Simulation summary

triclinic CrNi4Pt7 [P-1, No. 2] was studied in DFT-r2SCAN, where its total spin moment per formula unit equals 2.01 μB.
Within DFT-r2SCAN, tetragonal CaAg2O4 [I4_1/a, No. 88] is found to have a net moment of 0.00 μB/formula unit.
Within r2SCAN+rVV10, orthorhombic AgRuS3 [Pnma, No. 62] is found to have a total spin moment per formula unit of 0.00 μB.
trigonal VWSe2Te2 [P3m1, No. 156] was studied in PBE+D3(BJ) (remark: another spin order may be lower), where its total spin moment per formula unit equals 0.86 μB.
Within DFT-r2SCAN, cubic Ca4Al6O12Se [I-43m, No. 217] is found to have a net magnetic moment per f.u. of 0.00 μB.
trigonal NaPuSnCl6 [P-31c, No. 163] was studied in r2SCAN+rVV10, where its magnetic moment equals 5.00 μB per formula unit.
Within DFT-HSE06, In3GaO6 [Pna21] is found to have a total spin moment per formula unit of 0.00 μB.
KLa2GdO4I2 [P4/mmm] was studied in r2SCAN+rVV10 (remark: the magnetic order is undecided), where its total magnetic moment equals 7.0 μB/formula unit.
tetragonal Sc3Mg2Ag [P4/mmm, No. 123] was studied in DFT-r2SCAN, where its total magnetic moment equals 0.27 μB per formula unit.
Within DFT-PBE, orthorhombic RbSbTeO6 [Imma, No. 74] is found to have a M_tot of 0.00 μB per formula unit.
Within DFT-r2SCAN, orthorhombic KVO3·H2O [Pnma, No. 62] is found to have a net magnetic moment of 0.00 μB/formula unit.
K2C6ON8 [Fddd] was studied in DFT-r2SCAN, where its net magnetic moment equals 0.00 μB/formula unit.
hexagonal Ba3CaV2O9 [P6_3/mmc, No. 194] was studied in DFT-r2SCAN, where its magnetic moment equals 0.00 μB/formula unit.
CaIn2GeN4 [I-42m] was studied in DFT-r2SCAN, where its M_tot equals 0.00 μB per formula unit.
Within r2SCANh, rhombohedral Ba3Hf2GeO9 [R-3m, No. 166] is found to have a total magnetic moment of 0.00 μB per formula unit.
Ti5W3B4N4 [Pmm2] was studied in DFT-r2SCAN, where its total magnetic moment equals 0.00 μB per formula unit.